Calculated properties

At the rVV10 level, monoclinic C12H6N2O2S2 (space group P21/c) shows a unit cell volume of 539.9 Å³ and a number of atoms in the cell of 48. According to PET-MAD-S 1.6 (machine-learned potential), FrRb2Ag3P2 (space group R-3m) has a unit cell volume (hexagonal axes) of 727.7 Å³ and a number of formula units Z of 3. According to r2SCAN, tetragonal InLiO (space group P4/mmm) has a volume of the conventional unit cell (3 atoms) of 39.79 Å³ and a volume per atom of 13.26 Å³. At the r2SCAN level, Na2Dy2O(PO4)2 (space group I-42m) shows a volume of the conventional unit cell (30 atoms) of 366.0 Å³. According to PBE+D3(BJ), tetragonal zirconium diselenide (space group P42/nmc) has a conventional cell volume (Z = 2) of 140.4 Å³. According to r2SCAN, tetragonal SrZn2PtGe (space group I4mm) has a cell volume (10 atoms) of 198.5 Å³. At the vdW-DF3-opt2 level, monoclinic K2CuGa3Se6 (space group C2/c) shows a conventional cell volume of 2514 Å³ and a number of atoms in the cell of 96. At the LDA level, SnSi4C5 (space group Imm2) shows a unit cell volume of 222.0 Å³ and a number of formula units Z of 2. According to HSE06, monoclinic Ca2La2Pd2CuAg (space group Cm) has a unit-cell volume of 414.8 Å³ and a number of atoms in the cell of 16. At the PBEsol+SOC level, cubic TiCu2Ga (space group Fm-3m) shows a unit-cell volume of 209.6 Å³ and a number of formula units Z of 4. According to PBEsol, rhombohedral YTi6Sn4 (space group R-3m) has a volume of the conventional unit cell (hexagonal axes) of 637.4 Å³ and a number of formula units Z of 3. At the Stillinger-Weber (force field) level, orthorhombic CdHg2ZnSTe3 (space group Amm2) shows a unit cell volume of 476.3 Å³ and a number of formula units Z of 2. At the MACE-MPA-0 (machine-learned potential) level, Sn4S5TeSe2 (space group Cm) shows a unit cell volume of 630.8 Å³ and a number of atoms in the cell of 24. At the HISS level, NbGe2 (space group I4/mmm) shows a cell volume V (6 atoms) of 95.21 Å³. According to PBEsol, rhombohedral Fe3Co4NiGa2 (space group R3m) has a unit cell volume (hexagonal axes) of 337.2 Å³ and a number of atoms in the cell of 30. At the PET-OMAD-S (machine-learned potential) level, orthorhombic HfLuB4 (space group Pmmm) shows a volume of the conventional unit cell (6 atoms) of 61.01 Å³. According to optPBE-vdW, tetragonal TaAuPtPd (space group I-4m2) has a volume of the conventional unit cell of 131.4 Å³ and a number of atoms in the cell of 8. According to MACE-MPA-0 (machine-learned potential), monoclinic La2H2Te2SeS (space group Pm) has a unit-cell volume (8 atoms) of 222.0 Å³. At the revTPSS level, tetragonal Th3Si2 (space group P4/mbm) shows a unit cell volume of 250.1 Å³, a number of atoms in the cell of 10 and a volume per atom of 25.01 Å³. At the PBE level, cubic YCuSn (space group F-43m) shows a volume of the conventional unit cell of 272.8 Å³ and a number of formula units Z of 4. According to r2SCAN, monoclinic CsCaCuH4 (space group P21/m) has a unit-cell volume of 229.0 Å³ and a number of formula units Z of 2. According to HSE12s+SOC, orthorhombic LuZr4In (space group Cmmm) has a conventional cell volume of 291.5 Å³, a number of atoms in the cell of 12 and a volume per atom of 24.30 Å³. At the r2SCAN level, MgPtAs (space group F-43m) shows a cell volume V (Z = 4) of 222.5 Å³ and a volume per atom of 18.54 Å³. At the r2SCAN level, monoclinic SrLaTa2O3N3 (space group Pc) shows a cell volume V of 264.8 Å³, a number of atoms in the cell of 20 and a volume per atom of 13.24 Å³.